Computed values

rev-vdW-DF2 gives zinc-blende InP (F-43m) a volume of the unit cell of 208.3 Å³ and a number of atoms in the cell of 8.

r2SCAN+rVV10 predicts that Cs2Ag2PaTe4 (C222) has a volume of the unit cell of 687.2 Å³ and a number of atoms in the cell of 18.

r2SCAN+rVV10 predicts that C<sub>20</sub>H<sub>20</sub>CuF<sub>6</sub>N<sub>4</sub>P (I-4) has a volume of the unit cell of 1012 Å³ and a number of atoms in the cell of 104.

revPBE gives Ag<sub>2</sub>CaO<sub>2</sub> (C2/c) a volume of the unit cell (20 atoms) of 383.9 Å³.

r²SCAN gives Ni<sub>6</sub>Ge<sub>2</sub>B (P-62m) a volume of the unit cell of 95.76 Å³ and a number of atoms in the cell of 9.

MACE-MPA-0 (machine-learned potential) gives TiSe<sub>2</sub> (Pbcn) a volume of the unit cell (Z = 4) of 268.3 Å³.

GGA-PBEsol gives Ti4VN5 (C2/m) a volume of the unit cell (20 atoms) of 182.4 Å³.

r²SCAN predicts that Hg3SnF6 (C2/m) has a volume of the unit cell of 356.2 Å³ and a number of formula units Z of 2.

r²SCAN predicts that LiSbO<sub>3</sub> (Pnna) has a volume of the unit cell of 216.6 Å³, a number of formula units Z of 4 and a volume per atom of 10.83 Å³.

GGA-PBE predicts that WP2 (C2/m) has a volume of the unit cell (Z = 4) of 178.2 Å³ and a volume per atom of 14.85 Å³.

r2SCAN+rVV10 gives WAs<sub>2</sub> (C2/m) a volume of the unit cell (12 atoms) of 202.2 Å³.

GGA-PBEsol predicts that La2P (Pnnm) has a volume of the unit cell (6 atoms) of 188.6 Å³.

GGA-PBE gives ZnO (F-43m) a volume of the unit cell of 98.41 Å³, a number of formula units Z of 4 and a volume per atom of 12.30 Å³.

MACE-MPA-0 (machine-learned potential) predicts that PtTe<sub>2</sub> (Pnnm) has a volume of the unit cell (6 atoms) of 159.0 Å³.

DFT-LDA predicts that HfVNb<sub>2</sub>N<sub>4</sub> (P2/m) has a volume of the unit cell (8 atoms) of 80.65 Å³.

HISS gives Nb<sub>8</sub>Mn (I4/mmm) a volume of the unit cell of 307.7 Å³, a number of atoms in the cell of 18 and a volume per atom of 17.10 Å³.

PET-OMAD-S (machine-learned potential) predicts that CuInW<sub>2</sub>O<sub>8</sub> (C2/c) has a volume of the unit cell (Z = 4) of 553.4 Å³.

r2SCAN+D4 predicts that cubic Dy<sub>2</sub>O<sub>3</sub> has a volume of the unit cell (80 atoms) of 1183 Å³.

vdW-DF-cx predicts that MgCdSSe (P3m1) has a volume of the unit cell of 104.1 Å³ and a number of atoms in the cell of 4.

GGA-PBEsol predicts that Cu<sub>2</sub>PtNi (R3m) has a volume of the unit cell (hexagonal axes) of 147.4 Å³ and a number of formula units Z of 3.

r2SCAN+rVV10 predicts that Zn3Sb2As4 (P21) has a volume of the unit cell (Z = 4) of 891.4 Å³.

GGA-PBEsol gives Ta<sub>3</sub>Mo<sub>2</sub>WN<sub>6</sub> (P3) a volume of the unit cell of 132.0 Å³, a number of atoms in the cell of 12 and a volume per atom of 11.00 Å³.

GGA-PBEsol predicts that SrZn<sub>3</sub>Al (I4mm) has a volume of the unit cell (10 atoms) of 199.8 Å³.

HSE predicts that Hf<sub>2</sub>Mn (I4/mmm) has a volume of the unit cell (Z = 2) of 108.8 Å³.

GGA-PBE gives Co3NiSi8 (Cmmm) a volume of the unit cell (24 atoms) of 312.3 Å³ and a volume per atom of 13.01 Å³.

GGA-PBEsol gives ferroelectric LiTaO<sub>3</sub> (R3c) a volume of the unit cell (hexagonal axes, Z = 6) of 315.8 Å³.

PBE+D3(BJ) predicts that VZrS<sub>2</sub>Se<sub>2</sub> (P3m1) has a volume of the unit cell of 122.0 Å³ and a number of atoms in the cell of 6.

MACE-MPA-0 (machine-learned potential) gives Ga<sub>5</sub>B<sub>3</sub>N<sub>6</sub>As<sub>2</sub> (P3m1) a volume of the unit cell of 192.2 Å³ and a number of formula units Z of 1.

r²SCAN gives V<sub>3</sub>Cr<sub>8</sub>Al (P3m1) a volume of the unit cell (12 atoms) of 148.7 Å³ and a volume per atom of 12.39 Å³.

DFT-LDA gives CsZnSb (F-43m) a volume of the unit cell (12 atoms) of 385.6 Å³.

PET-OMAD-S (machine-learned potential) predicts that InAlBP<sub>3</sub> (P3m1) has a volume of the unit cell (Z = 1) of 112.9 Å³.

MACE-MPA-0 (machine-learned potential) predicts that EuCd<sub>2</sub>As<sub>2</sub> (P-3m1) has a volume of the unit cell (Z = 1) of 127.6 Å³.